filled beta-Mn-type Mo$_{3}$Pd$_{2}$N by r²SCAN -> molar heat capacity at constant volume at 50 K 27.0 J/(mol K), molar heat capacity at constant volume at 100 K 76.2 J/(mol K), molar heat capacity at constant volume at 200 K 117.6 J/(mol K), molar heat capacity at constant volume at 298 K 132.6 J/(mol K), molar heat capacity at constant volume at 600 K 144.6 J/(mol K), molar heat capacity at constant volume at 1000 K 147.6 J/(mol K)